Computed values

[r²SCAN] perovskite-type GdRh3B: Gd 5d partial density of states at the Fermi level per eV per Gd atom = 0.067, Gd 4f partial density of states at the Fermi level per eV per Gd atom = 0.002, Rh 4d partial density of states at the Fermi level per eV per Rh atom = 0.66, B 2p partial density of states at the Fermi level per eV per B atom = 0.025